DFT results

Task: estimate the SevenNet-0 (machine-learned potential) result for CdPd₆Au [P4/mmm].
Answer: unit-cell volume (8 atoms) 131.1 Å³ and volume per atom 16.39 Å³

Q: What does r²SCAN+U give for FeSbO₄ [P4̄2₁m]?
A: The unit-cell volume is 133.1 Å³, the number of formula units Z is 2 and the volume per atom is 11.09 Å³.

Task: estimate the r2SCAN result for Zr4C2SeS [P-6m2].
Answer: unit-cell volume 128.0 Å³, number of formula units Z 1 and volume per atom 16.00 Å³

Q: What does r2SCAN give for LaIr3B2 [P6/mmm]?
A: The unit-cell volume (6 atoms) is 83.34 Å³.

Q: What does rigid-ion Morse (force field) give for SiO₂ [Ima2] (remark: doubtful)?
A: The unit-cell volume (Z = 8) is 455.2 Å³.

Q: What does PET-MAD-S 1.6 (machine-learned potential) give for CoIr₂Si₆ [P3̄m1]?
A: The unit-cell volume (9 atoms) is 130.1 Å³ and the volume per atom is 14.45 Å³.

Task: estimate the vdW-DF-C09 result for anatase TiO2 [I41/amd].
Answer: unit-cell volume 136.3 Å³ and number of formula units Z 4

Task: estimate the r2SCAN result for WCr [Pm3̄m].
Answer: unit-cell volume 27.30 Å³ and number of formula units Z 1

Task: estimate the EAM (force field) result for Pt₂Co₃Ni₃ [P4mm].
Answer: unit-cell volume 93.17 Å³ and number of atoms in the cell 8

Q: What does r²SCAN+rVV10 give for CdPb4SeTe4 [Imm2]?
A: The unit-cell volume (Z = 2) is 653.3 Å³.

Task: estimate the r2SCAN result for TiBe3 [R-3m].
Answer: unit-cell volume (hexagonal axes) 367.9 Å³ and number of atoms in the cell 36

Q: What does non-SCC DFTB (tight binding) give for alpha-Si3N4 [P31c]?
A: The unit-cell volume (28 atoms) is 291.0 Å³ and the volume per atom is 10.39 Å³.

Q: What does PET-MAD-S 1.6 (machine-learned potential) give for WTiCSi [R3m]?
A: The unit-cell volume (hexagonal axes) is 154.5 Å³ and the number of formula units Z is 3.

Q: What does r²SCAN+rVV10 give for K₅OBrCl₂ [Immm]?
A: The unit-cell volume (18 atoms) is 536.0 Å³.

Task: estimate the r²SCAN+rVV10 result for LiBeP [P4/nmm].
Answer: unit-cell volume (Z = 2) 77.64 Å³

Q: What does SG4 give for Cu₉Sn₂Rh [Immm]?
A: The unit-cell volume is 317.7 Å³ and the number of formula units Z is 2.